First-principles data

When diamond cubic Si (space group Fd-3m) is calculated with DFT (LDA), the volume of the unit cell is 156.5 Å³ and the number of atoms in the cell is 8. When Rh₂MnSc (space group Fm3̄m, no. 225) is calculated with DFT-PBEsol, the volume of the unit cell (Z = 4) is 235.4 Å³. When ReSi (space group P2₁3, no. 198) is calculated with DFT-r2SCAN, the volume of the unit cell (8 atoms) is 108.4 Å³. We ran SevenNet-0 (machine-learned potential) on In2GeSiO7 (space group Cm) and found that its volume of the unit cell (22 atoms) is 284.5 Å³. When MoPt3 (space group C2/m) is calculated with DFT-r2SCAN, the volume of the unit cell (Z = 14) is 849.5 Å³. When Zr2CuSn (space group P4/mmm) is calculated with DFT-r2SCAN, the volume of the unit cell (4 atoms) is 78.54 Å³. When Al₂B₆N₅P₃ (space group P3m1, no. 156) is calculated with DFT-PBEsol, the volume of the unit cell is 147.9 Å³ and the number of formula units Z is 1. When spinel Cr₂HgS₄ is calculated with RPBE, the volume of the unit cell (Z = 8) is 1142 Å³ and the volume per atom is 20.39 Å³. We ran DFT-PBEsol on MnKCl₃ (space group P4/mbm, no. 127) (remark: not the ground state) and found that its volume of the unit cell is 239.1 Å³, its number of atoms in the cell is 10 and its volume per atom is 23.91 Å³. When BiLi₂Cs (space group Pmmn, no. 59) is calculated with r²SCAN+rVV10, the volume of the unit cell (Z = 2) is 263.4 Å³. We ran DFT-r2SCAN on Sn₂PbBaO₆ (space group P4/mmm, no. 123) and found that its volume of the unit cell is 138.7 Å³, its number of formula units Z is 1 and its volume per atom is 13.87 Å³. When Zr4B4BiS (space group P-6m2) is calculated with DFT-PBEsol, the volume of the unit cell is 140.4 Å³, the number of atoms in the cell is 10 and the volume per atom is 14.04 Å³. When La₂Gd₂ON₃ (space group Pm, no. 6) is calculated with BEEF-vdW, the volume of the unit cell is 135.2 Å³ and the number of atoms in the cell is 8. When Rb₃Br₂Cl (space group P3̄m1, no. 164) is calculated with r²SCAN+rVV10, the volume of the unit cell (6 atoms) is 230.2 Å³. When zinc-blende HgTe is calculated with PBEsol+D3(BJ)-ATM, the volume of the unit cell is 266.9 Å³ and the number of atoms in the cell is 8. When rock-salt CsF is calculated with PBE+D3, the volume of the unit cell is 229.4 Å³, the number of atoms in the cell is 8 and the volume per atom is 28.67 Å³.